DFT results

With r2SCAN+U, we obtain for BaCrP2O7 in P-1, #2 (300 K) a frequency below which heat is carried in 100 nm grains (50%) of 63 cm-1 and a frequency below which heat is carried in 100 nm grains (90%) of 335 cm-1.
With r2SCAN, we obtain for Ba2AuTlO4 in P4/mmm, #123 (in the Ba2AuInO4 lattice) a reflectance at 589 nm of 16.25 %, a refractive index at 589 nm of 2.350, an extinction coefficient at 589 nm of 0.035, a refractive index at 193 nm of 1.818 and an extinction coefficient at 193 nm of 0.994.
Calculations on Ce4Pu3O12 in P-1, #2 with r2SCAN+U yield a sizes of spin moments (with spin-orbit coupling, Ce) of 0.71 μB.
With r2SCAN+rVV10, we obtain for PdVSe4 in C2/m a field gradient Vzz (V) of 3.43 ×10²¹ V/m², a field gradient's asymmetry (V) of 0.78, a quadrupole coupling size (V) of 4.31 MHz and a highest NQR line (V) of 0.862 MHz.
Calculations on Hf5ZrSn2Ge in Amm2, #38 (uniaxial strain ∥ [010]: +2.4%, transverse dimensions constant) with PBEsol yield a density of states within about 0.2 eV of the Fermi level of 0.359 states/eV per atom, an energy relative to the unstrained cell of 7.795 meV/atom and a uniaxial stress, positive in tension of 4.987 GPa.
Calculations on the Ta_{Fe} defect in α-FeSi2 (1 of 8 replaced) with MACE-MPA-0 (machine-learned potential) yield a substitution energy of 1.88 eV.
With r2SCAN with spin–orbit coupling, we obtain for hole carriers in CsTaB2O6 in Pmn21, #31 a Seebeck coefficient at 900 K (doping 1e+18 per cm³) of 822 μV/K, a Seebeck coefficient at 900 K (doping 1e+19 per cm³) of 624 μV/K, a Seebeck coefficient at 900 K (doping 1e+20 per cm³) of 425 μV/K and a Seebeck coefficient at 900 K (doping 1e+21 per cm³) of 225 μV/K.
With r2SCAN, we obtain for Na2Sc2PaS6 in C2/m an energy above hull of 29 meV/atom, a cohesive energy of 5.08 eV/atom, a density of 3.62 g/cm³ and a formation energy with spin-orbit coupling of -1.962 eV/atom.